Calculated properties

- AgInMg2Se4 in I-42m: r2SCAN+rVV10 rms displacement at 298 K (Se, c) 0.129 Å, rms displacement at 298 K (Se, perpendicular to c) 0.125 Å
- NbW2Al in P4/mmm, P4/mmm order with 33% unlike pairs: HSE06 hybrid DFT density of states within about 0.4 eV of the Fermi level 0.517 states/eV per atom